First-principles data

MnGaGe (#129), -0.8% uniaxial strain along [100]
functional: r2SCAN meta-GGA
lowest optical phonon at the zone centre (negative if imaginary): 91.07 cm⁻¹

B2NP (#115), at 2 GPa
functional: r2SCAN meta-GGA
lowest optical phonon at the zone centre (negative if imaginary): 428.1 cm⁻¹